DFT results

Crystal	Symmetry	Theory	Closest Rh–N contact distance [angstrom]	Closest Ba–N contact distance [angstrom]	Closest Ba–In contact distance [angstrom]
Ba2RhInN	P4/mmm	r2SCAN+rVV10	1.89	2.96	3.51